DFT results

| Crystal | Space group | Case | Functional | ρ_ph(300 K) in the ab plane [micro-ohm cm] | Phonon-limited resistivity along the c axis at 300 K [micro-ohm cm] | Electron-phonon coupling constant λ | Electron mean free path at 300 K [nm] | experiment |
|---|---|---|---|---|---|---|---|---|
| SrAg2Ge2 | I4/mmm | on the lattice of SrNi2Ge2 | DFT-PBEsol | 7.840 | 5.377 | 0.192 | 21.60 | - |
| YAlSi | P4/nmm | - | DFT-r2SCAN | 39.97 | 45.21 | 0.549 | 4.556 | - |
| Mg6IrPd2 | P-3m1 | - | DFT-r2SCAN | 8.930 | 10.43 | 0.241 | 17.60 | - |
| Ti3ZnN | P63/mmc | - | DFT-r2SCAN | 34.70 | 14.60 | 0.152 | 10.95 | - |
| TaPdCu | P-6m2 | on the lattice of TaNiCu | DFT-r2SCAN | 16.53 | 11.92 | 0.542 | 5.895 | - |
| Ti3MgN2 | P63/mmc | - | DFT-r2SCAN | 47.69 | 46.87 | 0.202 | 6.461 | - |
| Ca2PdZn3 | R-3m | - | DFT-r2SCAN | 15.33 | 18.53 | 0.470 | 7.096 | - |
| SrMgAg5 | I-4m2 | - | DFT-r2SCAN | 9.916 | 10.92 | 0.251 | 16.20 | - |
| La3CuN | P4/mmm | - | DFT-r2SCAN | 61.34 | 137.4 | 1.477 | 1.865 | - |
| CaPdAl6 | P4/mmm | - | DFT-r2SCAN | 10.72 | 15.68 | 0.314 | 13.86 | - |
| Cu3Ni | P63/mmc | - | DFT-r2SCAN | 3.681 | 3.157 | 0.116 | 24.97 | Cu0.75Ni0.25 (alloy, Fm-3m): resistivity 30.6 μΩ cm (polycrystal, 293 K, annealed, nominal composition) |
| LaIr2Zn2B | P4/mmm | - | DFT-r2SCAN | 26.48 | 20.28 | 0.152 | 15.14 | - |
| Hf2Ag | I4/mmm | - | DFT-PBEsol | 19.95 | 16.46 | 0.222 | 11.42 | - |